We ran DFT-r2SCAN on Na2Sn2O3 in P1 and found that its magnetic moment is 0.00 μ_B/atom.